Computed values

1. La3FeNiAu2 (space group Cm): DFT (PBEsol) (remark: not the ground state) magnetic moment 0.2 μB/atom
2. monoclinic NbO₂I (space group Cm, no. 8): r2SCAN+rVV10 magnetic moment 0.0 μB/atom
3. monoclinic Ag₂CO₃ (silver carbonate) (space group P2₁/m, no. 11): hybrid DFT (HSE06) magnetic moment 0.0 μB/atom
4. monoclinic TcFr₃O₃ (space group P2₁/m, no. 11): r2SCAN+rVV10 magnetic moment 0.0 μB/atom
5. monoclinic Hg₂MgTe₃ (space group Cc, no. 9): HSE06+D3 magnetic moment 0.0 μB/atom